TiTaTe$_4$ in No. 164 by r2SCAN+rVV10 -> total DOS at the Fermi energy calculated with SOC 0.62 per eV per atom
NaCoZr$_2$F$_{11}$ in No. 12 by HSE06 -> high-frequency relative permittivity 2.15, optical index n 1.47, linear birefringence 0.012, reflectance in the transparent region below the gap 0.036, α$_e$ 14.2 Å³ per formula unit
ZnAs2 in P43212, Te on As's site, site 8b at 0.0 0.98 0.87 by r2SCAN with HSE06 band edges (remark: further charges may be stable) -> (+1/0) donor level above the valence band 1.48 eV, donor ionization energy (+1/0) 0.25 eV
CsNaPtH$_2$ in No. 160 by HSE06 -> E$_f$ -0.30 eV/atom
CsSn$_2$GeSb$_3$ in No. 62, temperature: 900, bands: hse06, carriers: electrons, doping: 19 by r2SCAN's bands fitted to HSE06's (with spin-orbit coupling) -> band gap used in the calculation (HSE06 with spin-orbit coupling) 0.95 eV
scandium(III) sulfide in No. 12 by PET-MAD-S 1.6 (machine-learned potential) -> volume 21.3 Å^3/atom
Ag$_2$Zn$_3$Al in No. 12 by r2SCAN -> ε$_2$^inter(0.5 eV) 134, ε$_2$^inter(0.75 eV) 98, ε$_2$^inter(1 eV) 58, ε$_2$^inter(1.25 eV) 40, ε$_2$^inter(1.5 eV) 31, ε$_2$^inter(2 eV) 21
Ba$_4$Cu$_2$O$_7$ in No. 14 by r2SCAN -> elastic modulus c$_{11}$ 164 GPa, elastic modulus c$_{12}$ 59.4 GPa, elastic modulus c$_{13}$ 70.0 GPa, elastic modulus c$_{22}$ 137 GPa, elastic modulus c$_{23}$ 53.7 GPa, elastic modulus c$_{33}$ 145 GPa
Gd$_3$CmZr$_4$O$_{14}$ in No. 166, 155Gd Mössbauer spectroscopy by r2SCAN -> δ(Gd) relative to the SmPd$_3$ source 0.63 mm/s, Gd quadrupole coupling constant -9.21 mm/s, zz component of the Gd electric-field-gradient tensor in its principal axis system -20.9 ×10²¹ V/m², Gd quadrupolar asymmetry parameter η$_Q$ 0.04
Na$_2$CuAl$_3$Si$_3$ in No. 44 by r2SCAN -> volume 18.6 Å^3/atom
SrAgGe in No. 44 by r2SCAN -> zz component of the Ag electric-field-gradient tensor in its principal axis system 18.6 ×10²¹ V/m², Ag quadrupolar asymmetry parameter η$_Q$ 0.13, zz component of the Ge electric-field-gradient tensor in its principal axis system 10.4 ×10²¹ V/m², Ge quadrupolar asymmetry parameter η$_Q$ 0.00, unsigned quadrupole coupling constant (QCC) of Ge 49.3 MHz, Ge NQR frequency ν$_{NQR}$ (highest line) 8.22 MHz
Ti$_5$TaCo$_4$ in No. 123 by r2SCAN -> bulk modulus K 158 GPa
Fm$\bar{3}$m Mg$_2$Sn (111)/R3m InSe (0001) by r2SCAN+rVV10 with HSE06 band edges -> valence band discontinuity ΔE$_v$ (positive if higher in Mg$_2$Sn) 1.59 eV, conduction band discontinuity ΔE$_c$ (positive if higher in Mg$_2$Sn) 0.51 eV
La$_2$FeRuGe$_2$ in No. 11, 2 + 2 superlattice by r2SCAN -> calculated density 7.483 g/cm^3, average nearest-neighbor distance 2.614 angstrom, a 7.047 angstrom, unit-cell parameter b 4.273 angstrom, cell length c 8.549 angstrom, angle between the a and c axes of the conventional cell 90.18 deg
Ag$_2$MgP$_2$S$_6$ in No. 15 by r2SCAN+rVV10 -> m$_e$* along b 0.25 m_0, effective electron mass in the a direction 0.26 m_0, conduction-band effective mass normal to the (001) plane 14 m_0
Sc$_6$Zn$_5$Si in No. 65 by r2SCAN -> E$_f$ -0.48 eV/atom
BaYCuTeSe$_2$ in No. 63 by HSE06 + SOC -> intrinsic Seebeck coefficient at 900 K with DOS scattering -106 μV K⁻¹
MnNiAu in No. 63 by r2SCAN -> E$_f$ -0.20 eV/atom
Sr$_2$Cu$_2$Ga in No. 71 by r2SCAN -> theoretical band gap 0.00 eV
NiPdSi$_2$ in No. 11, v$_{Ni}$ (q = 0) defect, Ni-rich by r2SCAN -> formation energy before relaxation 2.11 eV, change in total magnetization 0.0 Bohr magnetons
cubic antiperovskite Ca$_3$BiN by r2SCAN + SOC (remark: The undoped crystal's own electrons and holes change the coefficient by 10 μV/K or more up to 10¹⁸ per cm³ at 600 K and up to 10¹⁹ at 900 K, and the second set's often at heavier doping and lower temperature too. Those values hang on the gap, and on giving electrons and holes the same relaxation time. r2SCAN usually makes a gap too narrow. HSE06 gives these bands a gap of 0.63 eV) -> intrinsic Seebeck coefficient at 300 K with DOS scattering 502 μV K⁻¹, intrinsic Seebeck coefficient at 600 K with DOS scattering 274 μV K⁻¹, intrinsic Seebeck coefficient at 900 K with DOS scattering 189 μV K⁻¹
glassy Sb$_{40}$Se$_{52}$Te$_8$ by r2SCAN+rVV10 (remark: a learned potential made the glass; its conductivities tend to be high) -> glass-limit thermal conductivity at 300 K from Cahill's formula 0.25 W/m-K, high-temperature amorphous limit of thermal conductivity (Cahill–Pohl) 0.25 W/m-K, longitudinal sound velocity v$_l$ 2.20 km/s, transverse sound velocity 1.16 km/s
Y$_3$MgAgAu$_2$Al$_2$ in No. 38 by r2SCAN -> optical reflectivity R at 450 nm 53 %, optical reflectivity R at 550 nm 58 %, optical reflectivity R at 633 nm 57 %, optical reflectivity R at 650 nm 57 %
Ti$_2$Pd$_3$Sb in No. 12 by r2SCAN -> E$_f$ -0.54 eV/atom